{"compound": "MoAl3", "space_group": "#194", "method": "hybrid DFT (HSE06)", "computed band gap [eV]": 0.0, "lab value": "MoAl3 (phase not stated): band gap 0 eV (metallic, no gap)"}